Calculated properties

## Na2S [P42/mnm]
HSE06 results
volume of the unit cell: 164.2 Å³
number of formula units Z: 2

## CsTl(SO4)2 [P-3]
r2SCAN results
unit-cell volume (Z = 1): 196.9 Å³

## Cu2Sb [P4/nmm]
PBE results
unit cell volume: 99.91 Å³
number of atoms in the cell: 6

## Ba6SnGeO2 [Fm-3m]
MACE-MPA-0 (machine-learned potential) results
conventional cell volume: 1293 Å³
number of formula units Z: 4

## Na$_2$Ca$_2$SeTeF$_2$ [P4mm]
r2SCAN+rVV10 results
cell volume V: 165.0 Å³
number of formula units Z: 1

## Nb$_2$TeC [Imm2]
PBEsol results
volume of the unit cell (Z = 2): 128.6 Å³

## MnP-type IrSi [Pnma]
r2SCAN results
conventional cell volume: 113.5 Å³
number of formula units Z: 4

## Mo$_2$Ta$_2$CN [Imm2]
PET-OMat-S (machine-learned potential) results
cell volume (Z = 2): 157.1 Å³

## SnSO [P2$_1$2$_1$2]
LDA results
unit cell volume (12 atoms): 216.7 Å³

## BiNb$_4$Se [P4mm]
r2SCAN results
unit cell volume (6 atoms): 126.7 Å³
volume per atom: 21.12 Å³

## ordered SnZr$_{0.5}$Ti$_{0.5}$S$_4$ [P2/m]
PBE+D3(BJ) results
conventional cell volume (12 atoms): 255.5 Å³

## Mo$_3$S$_3$SeTe$_2$ [Cm]
PET-MAD-S 1.6+D3(BJ) (machine-learned potential) results
cell volume V (Z = 2): 374.5 Å³

## Ta$_3$SnCGe$_3$ [Cm]
PBE results
cell volume V (16 atoms): 262.7 Å³

## Lu4Ni13C4 [Cmmm]
r2SCAN results
unit cell volume: 517.4 Å³
number of formula units Z: 2

## Fe$_6$Mn$_6$Mg$_{11}$O$_{32}$ [R32]
r2SCAN+U results
cell volume (hexagonal axes, Z = 3): 1747 Å³

## CdPb$_5$Se$_3$Te$_3$ [P3m1]
r2SCAN results
unit-cell volume (12 atoms): 370.3 Å³

## Mg$_2$CaNAs [P4/mmm]
SCAN+rVV10 results
unit cell volume (Z = 1): 84.49 Å³
volume per atom: 16.90 Å³

## Ti6Mn3TlIn2 [Cmmm]
PBEsol results
remark: doubtful: it relaxed to a cell whose proportions differ from the given one's by over 8%
unit cell volume (Z = 2): 377.8 Å³

## magnesite (MgCO$_3$)
HSE06 results
unit-cell volume (hexagonal axes): 280.2 Å³
number of atoms in the cell: 30

## MgCdZnF6 [P42nm]
HSEsol results
cell volume V: 220.3 Å³
number of formula units Z: 2

## Sn2STe [P4/mmm]
PBEsol results
cell volume V: 110.9 Å³
number of formula units Z: 1

## Sn$_2$Zn$_3$Te$_5$ [C2/m]
r2SCAN results
conventional cell volume (20 atoms): 535.7 Å³

## In2BAs3 [P3m1]
r2SCAN results
unit-cell volume: 141.5 Å³
number of atoms in the cell: 6
volume per atom: 23.58 Å³

## CdNa$_2$Cs$_2$P$_2$ [R-3m]
optB88-vdW results
volume of the conventional unit cell (hexagonal axes, 21 atoms): 747.4 Å³

## LaBiGa2O6 [I-42m]
PBE results
cell volume V (Z = 2): 240.6 Å³

## Ga$_4$AgIrSc$_2$ [Amm2]
r2SCAN results
volume of the conventional unit cell (16 atoms): 272.8 Å³

## AlB3N2P2 [Cm]
rev-vdW-DF2 results
unit cell volume: 162.1 Å³
number of formula units Z: 2

## Ga$_2$Au$_2$Pd$_3$ [C2/m]
HSE06 results
unit cell volume: 225.1 Å³
number of formula units Z: 2

## SnAlInLa [Pmmm]
PBEsol results
volume of the unit cell: 98.66 Å³
number of formula units Z: 1

## MoSi$_3$C$_4$ [Cm]
MACE-MPA-0 (machine-learned potential) results
unit cell volume (16 atoms): 178.9 Å³
volume per atom: 11.18 Å³

## Au$_4$Er [I4/m]
PBEsol results
volume of the conventional unit cell: 184.8 Å³
number of formula units Z: 2

## HgAg$_2$Cl$_2$Br$_2$ [C2]
HSE06 results
volume of the unit cell: 452.5 Å³
number of formula units Z: 2